derived from a search for surface states (r²SCAN) run on Ba5(AsO4)3F (space group P6_3/m) finished: fraction of the bulk semilocal band gap retained at the surface = 96 %